[MACE-MPA-0 (machine-learned potential)] GdCuO2 (P6_3/mmc): volume of the unit cell = 131.0 Å³, number of atoms in the cell = 8